Calculated properties

Sn₂Co₃ [Pnma, no. 62] | r2SCAN+DMFT at 600 K with a fixed double counting | proportion of states on the magnetic ions at the poorer edge of the DMFT band gap, defined as 0 if the gap is absent or set by a broad band: 0.00 %
Pt(001) deposited on K2NiF4-structured Sr₂TiO₄(001) | r2SCAN+rVV10 | interface distance d_int: 2.45 Å
In(101) [I4/mmm]/AlNbO₄(001) [C2/m] interface | r2SCAN+rVV10 (remark: this method failed a lab check: work of separation) | ideal work of separation: 0.38 J m-2
Gd₂H₂I₃Cl [P3m1, no. 156] | r2SCAN+rVV10 | ΔE_f: -1.6 eV per atom
AuRbF₄ [P4/mmm, no. 123], at 10 GPa | DFT-HSE06 | DOS near E_F (about ±0.2 eV): 0.091 states/eV per atom
NiTiB₃ [Cmcm, no. 63] | DFT-r2SCAN | stiffness matrix element C44: 161 GPa | stiffness matrix element C55: 189 GPa | stiffness matrix element C66: 159 GPa
AlCaGe [P6₃/mmc, no. 194] | DFT-r2SCAN | ε_2^inter(3 eV): 17 | ε_2^inter(5 eV): 6.6
Pd₃MgO₆ [Cmmm, no. 65] | r2SCAN shifted to the HSE06 gap | refractive index n_a at 589 nm: 3.61 | n (E ∥ b, λ = 589 nm): 3.66 | refractive index along the c axis at 589 nm: 3.32
CdHgSeTe [Pm], -1.6% uniaxial strain along [001] | Stillinger-Weber (force field) | volume per atom: 31 A^3/atom
open-framework Si (Si24) [Cmcm, no. 63], at 300 K | DFT-r2SCAN | median mean free path of heat-carrying phonons: 470 nm | median phonon group velocity (heat-carrying modes): 4.4 km/s | median relaxation time of heat-carrying phonons: 95 ps
Sc₄C₂As [Cmcm, no. 63] | DFT-r2SCAN | largest on-site spin moment (sphere-integrated): 0.17 μ_B
Y4Hf3O12 [P-1] | DFT-r2SCAN | m_e*: 2.60 m₀
TiCs₄S₄ [P4₂/nmc, no. 137] | r2SCAN+rVV10 shifted to the HSE06 gap | static index of refraction (electronic only): 1.96 | ion-clamped dielectric constant: 3.83 | refractive index at 589 nm: 2.05 | double refraction at long wavelengths: 0.012 | birefringence Δn at 589 nm: 0.014 | ν_d: 14
GaTe [R3m] | r2SCAN+rVV10 and r2SCAN | electron–LO-phonon coupling constant α_e: 0.225 | electron polaron binding energy: 5.6 meV | polaron effective mass m*_p (electron): 0.27 m₀ | Fröhlich α (holes): 0.267 | hole polaron stabilization energy: 6.7 meV | polaron-renormalised hole mass: 0.26 m₀
HgFe₄Ta [F-43m, no. 216] | DFT-r2SCAN | net magnetic moment μ: 1.4 μB per atom
GaScO₃ [P6₃cm, no. 185] | DFT-r2SCAN | O 2p electron count per atom (filled states): 5.0 | occupied O 2p band centre relative to the VBM: -2.03 eV
MoNb₇ [P4/mmm, no. 123], +0.75% biaxial strain in the (110) plane | DFT-r2SCAN | out-of-plane strain ε_⊥ for the (110) orientation: -1.047 %
(120) Al₂O₃ surface [Pna2₁, no. 33] | DFT-r2SCAN | surface formation energy: 1.9 J m-2 [experiment: Al2O3 (phase not stated): mean surface energy 0.905 J/m² (polycrystal)]
Zn₂Cu₄La₃ [C2/m, no. 12] | DFT-r2SCAN | Bader volume averaged over La sites: 23.2 Å³ | Bader volume averaged over Cu sites: 20.4 Å³ | Bader volume averaged over Zn sites: 20.5 Å³
Hf₂Ge [I4/mcm, no. 140], +0.5% uniaxial strain along [110] | DFT-PBEsol | volume per atom: 19 A^3/atom
DyPS4 [I41/acd], interstitial Dy | r2SCAN with HSE06 band edges | zero-phonon line energy E_ZPL for capture of an electron by the defect with charge +2: 1.63 eV | reorganisation energy λ for electron capture by a centre of charge +2: 1.07 eV | mean energy of the phonons coupled to electron capture by a center of charge +2: 8 meV | Huang–Rhys factor S (lower bound, electron capture, q = +2): 141.8 | classical barrier height E_b for radiationless electron capture at defect charge +2: 0.07 eV
IrSn₃S₈ [C2/m, no. 12] | r2SCAN+rVV10 | shear modulus: 27.8 GPa | modulus of elasticity: 70.2 GPa | Poisson's ratio (μ): 0.26 | theoretical density: 5.29 g/cm^3 | bulk modulus under hydrostatic loading: 37.9 GPa | universal anisotropic index: 3.9
Y2Co7 [R-3m] | DFT-r2SCAN | ΔE_f: -0.1 eV per atom
NaAgF2 [P63/mmc] | GW (G0W0@HSE06) | calculated energy band gap: 5.3 eV
Sc2SiSe [R-3m] | DFT (LDA) | lowest ω_opt(Γ) (< 0 if imaginary): 189.2 cm^-1
YSc2Rh3Ni6 [C2/m] | HSE12 (remark: doubtful: it relaxed to a cell whose proportions differ from the given one's by over 8%) | DOS near E_F (about ±0.4 eV): 0.239 states/eV per atom | spin polarisation in the vicinity of the Fermi level: -23.99 % | maximum atom-resolved spin moment: 0.851 μ_B | mixing energy relative to ScRhNi₂ and YRhNi₂ in the P4/mmm structure: 7.542 meV/atom
RuMnBr₆ [C2/m, no. 12], on the lattice of CuRuBr6 | DFT (LDA) | DOS near E_F (about ±0.2 eV): 0.881 states/eV per atom | spin polarisation in the vicinity of the Fermi level: -10.27 % | maximum atom-resolved spin moment: 4.215 μ_B
HfSiO₄ glass, In substituting for Si (InSi), mean over sites | DFT-HSE06 (remark: this method failed its lab check; a learned potential made the glass) | effective Hubbard U in charge state -2: -0.36 eV
Pd₂₀Te₇ [R-3, no. 148] | DFT-PBEsol | ΔE_f: -0.3 eV per atom
CuPtRhFe [F-43m, no. 216] | DFT-r2SCAN | Bader volume averaged over Fe sites: 9.7 Å³ | Bader volume averaged over Rh sites: 15.4 Å³ | Bader volume averaged over Pt sites: 18.0 Å³ | Bader volume averaged over Cu sites: 10.2 Å³
wurtzite ZnO, Al substituting for Zn (AlZn) | DFT-HSE06 (remark: shallow levels aren't counted) | q (only stable state): 1 e
Mn₂Y₃N₆ [I4/mmm, no. 139] | DFT-r2SCAN | net magnetic moment μ: 0.0 μB per atom